First-principles data

| Crystal | Symmetry | Functional | Result |
|---|---|---|---|
| LiCu3Zr2O6 | P63/mcm | r²SCAN | volume of the conventional unit cell 312.2 Å³; number of atoms in the cell 24 |
| FeCuP6 | C2/m | r²SCAN | conventional cell volume (32 atoms) 482.6 Å³; volume per atom 15.08 Å³ |
| B2 MgAg | - | r²SCAN | unit cell volume (2 atoms) 36.06 Å³; volume per atom 18.03 Å³ |
| KYF4 (potassium yttrium tetrafluoride) | R-3m | GGA-PBEsol | cell volume V (hexagonal axes) 282.4 Å³; number of atoms in the cell 18 |
| Sn2BiNbO6 | P4/mmm | GGA-PBE | unit cell volume 153.7 Å³; number of atoms in the cell 10 |
| InGaP2 | P3m1 | GGA-PBEsol | unit-cell volume 181.6 Å³; number of formula units Z 2 |
| GaAl2P2As | Imm2 | mBEEF | unit-cell volume (Z = 2) 254.9 Å³ |
| rhombohedral elemental antimony | R-3m | GGA-PBE | unit cell volume (hexagonal axes) 195.0 Å³; number of atoms in the cell 6 |
| Tl3AsSe3 (thallium arsenic selenide) | R3m | TPSS | cell volume (hexagonal axes) 620.3 Å³; number of atoms in the cell 21 |
| Sr7LaFeNb15O48 | P1 | r²SCAN | unit cell volume (Z = 1) 946.1 Å³; volume per atom 13.14 Å³ |
| SrYSi2 | Amm2 | PET-OMAD-S (machine-learned potential) | unit cell volume (8 atoms) 188.4 Å³ |
| Zr6C2N | C2/m | r²SCAN | cell volume 305.1 Å³; number of atoms in the cell 18 |
| ScCoRhIn | F-43m | r²SCAN | conventional cell volume (Z = 4) 255.4 Å³ |
| Mg2SnO4 (magnesium orthostannate) | Imma | SevenNet-l3i5 (machine-learned potential) | unit cell volume (56 atoms) 664.3 Å³; volume per atom 11.86 Å³ |
| NaPd | R-3m | r²SCAN | unit cell volume (hexagonal axes) 238.1 Å³; number of formula units Z 6 |
| Zn11SnTe8Se4 | P1 | r²SCAN+rVV10 | volume of the unit cell 644.6 Å³; number of atoms in the cell 24 |
| HfMo3N4 | C2/m | GGA-PBEsol | cell volume V 164.4 Å³; number of formula units Z 2 |
| SrAg2Si2 | P4/nmm | r²SCAN | cell volume 204.4 Å³; number of atoms in the cell 10 |
| MnHf2O6 | P42/mnm | GGA-PBE | conventional cell volume 210.2 Å³; number of formula units Z 2 |
| Cs2Cd2O3 | C2/m | r²SCAN | cell volume V 301.1 Å³; number of formula units Z 2; volume per atom 21.51 Å³ |
| Na2Li2Sn3S8 | P-4 | r²SCAN | conventional cell volume (15 atoms) 373.2 Å³ |
| Ga7P2As4Sb | R3m | GFN1-xTB (tight binding) | cell volume (hexagonal axes, Z = 3) 1017 Å³ |
| palmierite-type strontium orthovanadate | - | r²SCAN | unit-cell volume (hexagonal axes) 548.3 Å³; number of formula units Z 3; volume per atom 14.06 Å³ |
| HAlSe2 | Cm | DFT-LDA | unit-cell volume (Z = 2) 150.4 Å³ |
| NbCoAl2 | P4/mmm | GGA-PBEsol | cell volume V 56.36 Å³; number of atoms in the cell 4 |
| BaSrTi2Sn4O12 | I4mm | GGA-PBEsol | cell volume 520.0 Å³; number of formula units Z 2 |
| BaMoRuP2 | I-4m2 | r²SCAN | cell volume 206.8 Å³; number of atoms in the cell 10 |
| MgZn3S3Se | P3m1 | GGA-PBEsol | unit cell volume 166.4 Å³; number of formula units Z 1; volume per atom 20.80 Å³ |
| WMo3P6Sb2 | Cm | PET-OMAD-S (machine-learned potential) | unit-cell volume 383.9 Å³; number of formula units Z 2 |
| CaAgAs | P-62m | MS-PBEl | cell volume V (Z = 3) 195.0 Å³; volume per atom 21.67 Å³ |
| Ga4AsBi3 | I-42m | GGA-PBEsol | unit cell volume 467.0 Å³; number of atoms in the cell 16 |
| AcNiGe2 | Cmcm | r²SCAN | unit cell volume 331.4 Å³; number of atoms in the cell 16 |